Calculations on electrons in CuAsS2 (Pnma) with r2SCAN + spin-orbit coupling (remark: The undoped crystal's own electrons and holes change the coefficient by 10 μV/K or more up to 10¹⁹ per cm³ at 600 K and up to 10²⁰ at 900 K, and the second set's often at heavier doping and lower temperature too. Those values hang on the gap, and on giving electrons and holes the same relaxation time. r2SCAN usually makes a gap too narrow) yield a Seebeck coefficient at 900 K (doping 1e+18 per cm³) of -220 μV/K, a Seebeck coefficient at 900 K (doping 1e+19 per cm³) of -270 μV/K, a Seebeck coefficient at 900 K (doping 1e+20 per cm³) of -274 μV/K and a Seebeck coefficient at 900 K (doping 1e+21 per cm³) of -80 μV/K.